We ran r²SCAN on Ag3Al in Pm-3m (remark: the crystal is unstable) and found that its energy liberated by reaction with solid Al is 0.08 eV per Al atom.